Computed values

When Sr3ZnBi (C2/m, monoclinic) is calculated with r2SCAN+rVV10, the formation energy is -0.56 eV per atom. We ran SevenNet-l3i5 (machine-learned potential) on CrMo2C2 (R-3m, rhombohedral) and found that its formation energy is -0.05 eV per atom. When TiRuCoGe (F-43m, cubic) is calculated with DFT-r2SCAN (remark: doubtful: it includes the strain energy of another functional's geometry), the formation energy is -0.56 eV per atom. When NbMo4Pt2Al (P-4m2, tetragonal) is calculated with DFT-PBEsol, the formation energy is -0.24 eV per atom. We ran SevenNet-l3i5+D3(BJ) (machine-learned potential) on Ca6SO2F6 (P-31m, trigonal) and found that its formation energy is -3.47 eV per atom. When TiCrSi (P-62m, hexagonal) is calculated with DFT-r2SCAN, the formation energy is -0.55 eV per atom. We ran DFT-r2SCAN on Mg2Sn3O8 (P63mc, hexagonal) and found that its formation energy is -2.15 eV per atom. We ran DFT (LDA) on Cu2Si (Immm, orthorhombic) and found that its formation energy is -0.04 eV per atom. We ran DFT-r2SCAN on ZrNb5C4 (P3m1, trigonal) and found that its formation energy is -0.53 eV per atom. When HfLiNi (I4mm, tetragonal) is calculated with DFT-PBEsol, the formation energy is -0.05 eV per atom. When BiCuIO6 (C2/c, monoclinic) is calculated with DFT-r2SCAN, the formation energy is -0.69 eV per atom. When Sr2YBiCu2O7 (Ima2, orthorhombic) is calculated with DFT-r2SCAN, the formation energy is -2.17 eV per atom. We ran TM on Mg4BC (P-3m1, trigonal) (P-3m1-ordered, unlike-pair fraction 0%) and found that its formation energy is 0.26 eV per atom. When MgCd2SSe2 (Cm, monoclinic) is calculated with DFT-r2SCAN, the formation energy is -1.03 eV per atom. We ran DFT-r2SCAN on ordered CsBa0.5Sr0.5I3 (P21/c, monoclinic) and found that its formation energy is -1.93 eV per atom. We ran DFT-PBEsol on Sc3GaO (Pm-3m) and found that its formation energy is -1.62 eV per atom. We ran DFT-r2SCAN on ZrPdAl (P63/mmc, hexagonal) and found that its formation energy is -0.74 eV per atom. We ran DFT-r2SCAN on La6As2SbBi2P (C2/m) and found that its formation energy is -1.59 eV per atom. We ran DFT-r2SCAN on Y5ZrRu6 (Immm, orthorhombic) and found that its formation energy is -0.37 eV per atom. We ran DFT-r2SCAN on MoRhP (Pnma) and found that its formation energy is -0.64 eV per atom. We ran DFT-r2SCAN on Rh4IrCu (C2/m, monoclinic) and found that its formation energy is 0.06 eV per atom. We ran r2SCAN+rVV10 on Sc2BiO (P4/nmm, tetragonal) and found that its formation energy is -2.05 eV per atom. When ordered KI0.25Cl1.75 (P1, triclinic) is calculated with PET-OMAD-S (machine-learned potential), the formation energy is -1.30 eV per atom. When Ca3Y2NpN6 (C2/m, monoclinic) is calculated with DFT-r2SCAN, the formation energy is -1.62 eV per atom.